DFT results

We ran DFT-r2SCAN on monoclinic gold(III) phosphate (AuPO₄) (C2/c, #15) and found that its K_0 is 33 GPa.
When CaIn6Sn2 (P-3m1) is calculated with DFT-r2SCAN, the 3d-projected local density of states at the Fermi level per eV per calcium atom is 0.27, the 5s-projected local density of states at the Fermi level per eV per indium atom is 0.12, the 5p-projected local density of states at the Fermi level per eV per indium atom is 0.28, the 5s-projected local density of states at the Fermi level per eV per tin atom is 0.074 and the 5p-projected local density of states at the Fermi level per eV per tin atom is 0.38.
We ran r²SCAN+rVV10 shifted to the HSE06 gap on hexagonal lithium astatide (LiAt) (P6₃mc, #186) and found that its refractive index at 589 nm (E ⊥ c) is 1.97 and its index of refraction along c at a wavelength of 589 nm is 1.98.
We ran r²SCAN+rVV10 on hexagonal LiRaSb (P6₃/mmc, #194) and found that its effective mass of holes in the a–b plane is 0.49 m₀ and its c-axis hole effective mass is 0.60 m₀.
We ran DFT-PBEsol on triclinic Ag₂HPS₄ (P1, #1) and found that its harmonic mean of the directional hole effective masses is 1.190 m₀, its arithmetic mean of the Voigt and Reuss shear moduli is 10.48 GPa, its Hill-averaged Young's modulus is 28.28 GPa, its Poisson's ratio (Hill) is 0.349 and its longitudinal acoustic velocity (polycrystalline average) is 3.303 km s⁻¹.
We ran LC-ωPBE on rhombohedral SrCaSSe (R3m, #160) and found that its computed band-gap energy is 7.90 eV.
We ran DFT-r2SCAN on rhombohedral Sc₄NiRh₂Au (R3̄m, #166) and found that its computed band gap with SOC is 0.00 eV.
We ran DFT-r2SCAN on cubic Fe₇InN₂ (Fm3̄m, #225) (remark: metallic, and in good metals electrons carry most of the heat) and found that its Pugh's ductility index (B/G) is 2.56, its longitudinal speed of sound is 6.16 km s⁻¹, its transverse speed of sound is 3.12 km s⁻¹, its v_m is 3.50 km s⁻¹, its Θ_D is 463 K and its glass limit of κ_lat is 1.4 W/m-K.
When tetragonal Ca₂Zr₂N₅ (P4/mmm, #123) is calculated with MACE-MPA-0 (machine-learned potential), the lowest optical phonon frequency at Γ (imaginary shown as negative) is 98.96 1/cm.
We ran DFT-r2SCAN on orthorhombic Ba₂Ga₃Si (Fmmm, #69) and found that its elastic stiffness constant C44 is 32.6 GPa, its elastic stiffness constant C55 is 45.9 GPa and its elastic stiffness constant C66 is 32.8 GPa.
We ran DFT-HSE06 on a Be-on-Ga substitution paired with a Cu-on-Ga substitution (BeGa–CuGa) in zinc-blende gallium arsenide and found that its (0/1-) charge transition level above the VBM is 0.11 eV, its (0/1-) charge transition level below the CBM is 1.24 eV, its (1-/2-) charge transition level above the VBM is 0.37 eV, its (1-/2-) charge transition level below the CBM is 0.98 eV, its (2-/3-) charge transition level above the VBM is 0.81 eV and its (2-/3-) charge transition level below the CBM is 0.54 eV.
When cubic Ta₃Al (Pm3̄n, #223) is calculated with DFT-r2SCAN, the computed band-gap energy is 0.00 eV. Measurements on Ta3Al (phase not stated) find a band gap of 0 eV (metallic, no gap).